DFT results

Q: What does PBE+D3 give for GeSnSi$_2$O$_8$ (P2/m, No. 10)?
A: The cell volume V is 113.8 Å³ and the number of atoms in the cell is 12.

Task: estimate the HSE06 result for NaLiAl$_2$Te$_4$ (I$\bar{4}$, No. 82).
Answer: cell volume V 516.7 Å³, number of atoms in the cell 16 and volume per atom 32.29 Å³

Task: estimate the r2SCAN result for YRh$_2$IrGa$_4$ (R$\bar{3}$m, No. 166).
Answer: cell volume V (hexagonal axes, Z = 3) 392.9 Å³

Q: What does SevenNet-0 (machine-learned potential) give for BaInBO3F2 (P-62c)?
A: The cell volume V is 225.0 Å³ and the number of formula units Z is 2.

Q: What does r2SCAN give for dicobalt phosphide (Fm$\bar{3}$m, No. 225)?
A: The cell volume V is 134.6 Å³ and the number of atoms in the cell is 12.

Task: estimate the r2SCAN result for TiGeO$_4$ (Cmmm, No. 65).
Answer: cell volume V 118.9 Å³ and number of formula units Z 2

Q: What does r2SCAN+rVV10 give for Ni$_3$Ga$_2$Sb$_4$ (P2$_1$/m, No. 11)?
A: The cell volume V (72 atoms) is 1343 Å³ and the volume per atom is 18.65 Å³.

Q: What does GFN1-xTB (tight binding) give for SnGe (F$\bar{4}$3m, No. 216)?
A: The cell volume V is 226.2 Å³, the number of formula units Z is 4 and the volume per atom is 28.28 Å³.

Task: estimate the r2SCAN result for LaZr$_2$N$_4$ (Fd$\bar{3}$m, No. 227).
Answer: cell volume V (Z = 8) 857.4 Å³

Q: What does r2SCAN+U give for Li$_2$Mn$_3$Cl$_8$ (Cmce, No. 64)?
A: The cell volume V is 1164 Å³ and the number of formula units Z is 4.

Task: estimate the PET-OMat-S (machine-learned potential) result for rhombohedral lanthanum ferrite (R$\bar{3}$c, No. 167).
Answer: cell volume V (hexagonal axes, Z = 6) 375.3 Å³ and volume per atom 12.51 Å³

Q: What does r2SCAN give for Pb$_2$Cd$_4$HfO$_8$ (I4/mmm, No. 139)?
A: The cell volume V (30 atoms) is 458.4 Å³.

Task: estimate the HSE06 result for In$_2$AlP$_2$As (P$\bar{3}$m1, No. 164).
Answer: cell volume V (6 atoms) 118.4 Å³

Task: estimate the r2SCAN result for LiSrCaMg$_2$AlN$_4$ (C2/m, No. 12).
Answer: cell volume V 1026 Å³, number of formula units Z 8 and volume per atom 12.82 Å³

Task: estimate the PBE result for alpha-strontium phosphate.
Answer: cell volume V (hexagonal axes, 39 atoms) 516.4 Å³ and volume per atom 13.24 Å³

Task: estimate the PBE+U result for Rb$_2$LiCrF$_6$ (Fm$\bar{3}$m, No. 225).
Answer: cell volume V (Z = 4) 579.6 Å³ and volume per atom 14.49 Å³